* GaAlSe₃ [Cmc2₁]: vdW-DF2 unit cell volume 515.6 Å³, number of atoms in the cell 20, volume per atom 25.78 Å³
* BaIn2Te4 [Cccm]: PBE unit cell volume (28 atoms) 1107 Å³
* Sn2Zn2SSe3 [R3m]: r2SCAN+rVV10 unit cell volume (hexagonal axes) 662.3 Å³, number of formula units Z 3
* Co₃PtSi₄ [R3]: r2SCAN+rVV10 unit cell volume (hexagonal axes, 24 atoms) 273.7 Å³
* Cd₂Ge₂PSb₃ [C2]: MS-PBEl unit cell volume (16 atoms) 467.7 Å³
* Y₂RhGe [P2₁/m]: r²SCAN unit cell volume 178.6 Å³, number of formula units Z 2
* Ba₃Zr₂S₄Te₃ [I4mm]: PBE unit cell volume 776.4 Å³, number of formula units Z 2, volume per atom 32.35 Å³
* AlB2-type NbB₂: HSE06 unit cell volume 27.32 Å³, number of formula units Z 1, volume per atom 9.108 Å³